PBE+D3(BJ) gives a nanosheet of ZrSn₃S₈ (P2/m) (2 layers) a cleaving energy of 0.37 J/m^2.

PBE+D3(BJ) gives a nanosheet of BiSbTe₃ (C2/m) (1 layer) a cleaving energy of 0.45 J/m^2.

PET-OMat-S+D3(BJ) (machine-learned potential) predicts that a nanosheet of MoSSe (Pm) (2 layers) has a cleaving energy of 0.56 J/m^2.

PBE+D3(BJ) predicts that a nanosheet of Sb₄S₃Te₃ (Cm) (2 layers) has a cleaving energy of 0.50 J/m^2.

MACE-MPA-0+D3(BJ) (machine-learned potential) predicts that a nanosheet of InS (P6₃/mmc) (3 layers) has a cleaving energy of 0.33 J/m^2.

PBE+D3(BJ) gives a sheet of In2Sb2Se3Te3 (Cm) (2 layers) a cleaving energy of 0.41 J/m^2.

rev-vdW-DF2 predicts that a nanosheet of CoIrCl₆ (C2) (1 layer) has a cleaving energy of 0.23 J/m^2.

MACE-MPA-0+D3(BJ) (machine-learned potential) predicts that a sheet of Sb2SeTe2 (R3m) (2 layers) has a cleaving energy of 0.51 J/m^2.